Calculated properties

| formula | symmetry | theory | result |
|---|---|---|---|
| Zr$_2$TiTl | P4/mmm | r2SCAN meta-GGA | cell volume 86.08 Å³; number of atoms in the cell 4 |
| KLaO$_2$ | R$\bar{3}$m | DFT (PBEsol) | conventional cell volume (hexagonal axes, Z = 3) 218.5 Å³ |
| NiAsS | P213 | r2SCAN meta-GGA | unit cell volume 182.9 Å³; number of atoms in the cell 12 |
| UY3Rb3S8 | R-3m, #166 | r2SCAN+rVV10 | unit-cell volume (hexagonal axes, 45 atoms) 1297 Å³; volume per atom 28.82 Å³ |
| Al$_2$SiTe | I$\bar{4}$2d | TM | unit cell volume 413.8 Å³; number of atoms in the cell 16 |
| Nb$_4$Au$_3$ | P6/mmm | MS-PBEl | cell volume 122.8 Å³; number of formula units Z 1 |
| LiCa$_2$Si$_3$ | Pnnm | r2SCAN meta-GGA | volume of the unit cell 516.0 Å³; number of atoms in the cell 24; volume per atom 21.50 Å³ |
| BaZrAs | P4/nmm | r2SCAN+rVV10 | conventional cell volume (6 atoms) 195.2 Å³ |
| Ti$_3$BiH | Pm$\bar{3}$m | r2SCAN meta-GGA | volume of the unit cell (Z = 1) 74.80 Å³; volume per atom 14.96 Å³ |
| AuSi2 | Pbca | MACE-MPA-0 (machine-learned potential) | volume of the unit cell (Z = 8) 423.2 Å³ |
| Ga$_6$PAs$_3$Sb$_2$ | P3m1 | r2SCAN meta-GGA | unit-cell volume (Z = 1) 291.8 Å³ |
| YBiO$_2$Br$_2$ | Pmma | r2SCAN meta-GGA | unit-cell volume 257.8 Å³; number of formula units Z 2 |
| Zr$_4$Cr$_2$Ti$_5$Mn | Amm2 | DFT (PBEsol) | volume of the conventional unit cell (24 atoms) 403.4 Å³; volume per atom 16.81 Å³ |
| CsLaO$_2$ | R3m | r2SCAN meta-GGA | unit cell volume (hexagonal axes) 255.2 Å³; number of atoms in the cell 12 |
| Mg$_4$Sn$_2$S$_3$Se$_3$ | Cm | MACE-MPA-0 (machine-learned potential) | cell volume V 533.3 Å³; number of formula units Z 2 |
| GaP | R$\bar{3}$m | DFT (PBEsol) | unit cell volume (hexagonal axes) 246.4 Å³; number of formula units Z 6 |